Calculated properties

MgAg2In in Fm-3m / DFT (PBEsol) / near-Fermi-level density of states (DOS, window half-width ≈ 0.2 eV) 0.208 states/eV per atom / average Fermi velocity 13.83 10⁵ m/s / Hill-averaged shear modulus GH 25.07 GPa / polycrystalline Young's modulus (Hill) 68.36 GPa / single-crystal elastic constant C11 91.87 GPa / single-crystal elastic constant C12 79.36 GPa
B4 MgSe / DFT (PBEsol) / Hill-averaged shear modulus GH 14.50 GPa / polycrystalline Young's modulus (Hill) 39.51 GPa / single-crystal elastic constant C11 69.17 GPa / single-crystal elastic constant C12 41.23 GPa / single-crystal elastic constant C13 35.73 GPa
cubic SrF2 in Fm-3m, +0.75% biaxial strain in the (110) plane / HSE06@PBE / calculated direct band gap 9.123 eV
L12 TiPd3 in Pm-3m, +1.6% uniaxial strain along [001] / DFT (PBEsol) / c-axis resistivity–mean free path product 31.73 10⁻¹⁶ Ω m² / strain energy Es 2.164 meV/atom / σ_uniaxial (tensile > 0) 3.104 GPa